DFT results

| formula | symmetry | functional | volume by the RPA [Å³ per atom] |
|---|---|---|---|
| monoclinic Li2Si2O5·10H2O | C2 | the RPA on the volume (on r2SCAN's orbitals) | 7.87 |